Computed values

## Sr₄TiSnO₈ (C2/m)
DFT-PBEsol results
direction-averaged optical dielectric constant: 4.386
n∞ (orientational average): 2.094

## Tl₃SeCl (C2/m)
DFT-r2SCAN results
direction-averaged optical dielectric constant: 8.741
n∞ (orientational average): 2.957

## MgCd₃S₂Te₂ (Amm2)
HLE16 results
direction-averaged optical dielectric constant: 4.867
n∞ (orientational average): 2.206

## Lu₃Cu₂AgO₆ (C2/m)
DFT-PBEsol results
direction-averaged optical dielectric constant: 5.305
n∞ (orientational average): 2.303

## ordered Mg₀.₅Hg₀.₅S (Pmn2₁)
DFT-PBEsol results
remark: doubtful
direction-averaged optical dielectric constant: 6.447
n∞ (orientational average): 2.539

## Be2Cd2ZnHgS6 (Cm), +2.25% shear strain between [100] and [010]
DFT-PBEsol results
remark: doubtful
direction-averaged optical dielectric constant: 6.565
n∞ (orientational average): 2.562

## RbICl (P1̄)
DFT-PBEsol results
direction-averaged optical dielectric constant: 3.326
n∞ (orientational average): 1.824

## SbAsP₆ (R3)
DFT-PBEsol results
remark: doubtful
direction-averaged optical dielectric constant: 28.21
n∞ (orientational average): 5.312

## BaTa₂As₂O₁₁ (R3̄m), under biaxial strain of +2.4% in the (112̄0) plane
SG4 results
direction-averaged optical dielectric constant: 3.829
n∞ (orientational average): 1.957

## Sr₂HfSe₄ (Pbam), at the lattice parameters of Sr₂HfS₄
DFT-r2SCAN results
remark: doubtful
direction-averaged optical dielectric constant: 6.777
n∞ (orientational average): 2.603

## ordered MgS₀.₂Se₀.₈ (I4/mmm), under biaxial strain of +0.75% in the (001) plane
DFT (LDA) results
direction-averaged optical dielectric constant: 6.522
n∞ (orientational average): 2.554
birefringence (ne − no): -0.012

## Sc₄Ga₃N₇ (R3̄m)
DFT-PBEsol results
remark: doubtful
direction-averaged optical dielectric constant: 10.83
n∞ (orientational average): 3.291

## Be₂Hg₂ZnTe₅ (I4̄m2)
DFT-PBEsol results
remark: doubtful
direction-averaged optical dielectric constant: 11.64
n∞ (orientational average): 3.412

## SrSb2SnO6 (R3)
DFT (LDA) results
direction-averaged optical dielectric constant: 4.292
n∞ (orientational average): 2.072
birefringence (ne − no): -0.074

## Mg3In2O6 (R3m)
AK13 results
direction-averaged optical dielectric constant: 3.128
n∞ (orientational average): 1.769

## MgZnTiSnO₆ (R3)
r2SCAN+D3(BJ) results
direction-averaged optical dielectric constant: 4.403
n∞ (orientational average): 2.098
birefringence (ne − no): -0.185

## Rb2K2Au4Se3S (Imm2)
DFT-PBEsol results
direction-averaged optical dielectric constant: 4.948
n∞ (orientational average): 2.224

## Cs₂S₂O₅ (P1)
DFT-PBEsol results
direction-averaged optical dielectric constant: 2.480
n∞ (orientational average): 1.575

## Ca2SiGeO6 (Fm-3m)
r2SCAN+D3(BJ) results
direction-averaged optical dielectric constant: 3.696
n∞ (orientational average): 1.923
birefringence (ne − no): 0.000

## ZnCd₄SSe₄ (Imm2)
r2SCAN+D4 results
remark: doubtful
direction-averaged optical dielectric constant: 6.357
n∞ (orientational average): 2.521

## Ba₂BeN₂ (I4/mmm), ε_[100] = +1.5%, uniaxial
DFT-r2SCAN results
remark: doubtful
direction-averaged optical dielectric constant: 5.742
n∞ (orientational average): 2.396

## Cd₄Mg₂STe₅ (P3m1)
DFT-PBEsol results
remark: doubtful
direction-averaged optical dielectric constant: 7.442
n∞ (orientational average): 2.728

## BaGe₂Te₃ (P3̄m1)
DFT-PBEsol results
remark: doubtful
direction-averaged optical dielectric constant: 20.25
n∞ (orientational average): 4.500

## MgCdPbZnSe₄ (I4̄)
DFT-PBEsol results
direction-averaged optical dielectric constant: 7.189
n∞ (orientational average): 2.681